We ran PBEsol on Al3Ni2 (space group Immm, No. 71) (-1% (100) biaxial strain) and found that its lowest Γ-point phonon frequency excluding acoustic modes (imaginary reported as negative) is 95.88 cm^-1.
We ran r2SCAN + SOC on Al3Sc2V (space group R-3m, No. 166) and found that its vanadium orbital moment m_orb for S ∥ c is -0.023 Bohr magnetons and its orbital moment μ_L of V for spins parallel to the a axis is -0.019 Bohr magnetons.
We ran r2SCAN+rVV10 shifted to the HSE06 gap on Br2Hg2S2Sn (space group P21/c, No. 14) and found that its refractive index n (λ → ∞) is 2.48, its electronic dielectric constant is 6.14, its refractive index at a wavelength of 589 nm is 2.66, its birefringence Δn at long wavelengths is 0.071, its birefringence at 589 nm is 0.088 and its V-number is 9.9.
We ran PBEsol on Ga5InN6 (space group P3m1, No. 156) and found that its lowest Γ-point phonon frequency excluding acoustic modes (imaginary reported as negative) is 59.67 cm^-1.